First-principles data

When Sc4ZrCd5 (space group No. 123) is calculated with WC, the density of states N(E) averaged over approximately E_F ± 0.2 eV is 1.083 states/eV per atom.